First-principles data

SnPbGeCSi8 (P1) was studied in HISS, where its mixing enthalpy with respect to P1 SnPbGe2Si8 and P1 SnPbC2Si8 equals 17.41 meV/atom.